DFT results

1. CaGeF6 (P312): r2SCAN unit cell volume 108.4 Å³, number of atoms in the cell 8
2. CaNiO3 (P6_322): r2SCAN unit cell volume (Z = 2) 121.9 Å³
3. Cu2SiSeTe2 (Cmc21): PET-OMAD-S (machine-learned potential) unit cell volume (Z = 4) 569.0 Å³, volume per atom 23.71 Å³
4. MnIn2AlO6 (R3): r2SCAN unit cell volume (hexagonal axes) 323.3 Å³, number of formula units Z 3, volume per atom 10.78 Å³
5. HfTi2VSi8 (Pm): PBEsol unit cell volume 170.6 Å³, number of formula units Z 1, volume per atom 14.21 Å³
6. Co2NbGa (Fm-3m): r²SCAN+rVV10 unit cell volume 206.1 Å³, number of atoms in the cell 16
7. NbTiMoS6 (P3m1): rVV10 unit cell volume 173.5 Å³, number of atoms in the cell 9
8. Mg6WTeO12 (R-3): r2SCAN unit cell volume (hexagonal axes, 60 atoms) 653.7 Å³
9. Nb4CrC4 (I4/m): r2SCAN unit cell volume 219.2 Å³, number of atoms in the cell 18
10. RbAu3S2 (P-3m1): r2SCAN unit cell volume (Z = 1) 169.2 Å³
11. Ag2NbAsO6 (R32): r2SCAN unit cell volume (hexagonal axes, 30 atoms) 434.6 Å³
12. Mg2Hg6S5Se3 (P3m1): PET-OMat-S (machine-learned potential) unit cell volume (16 atoms) 437.7 Å³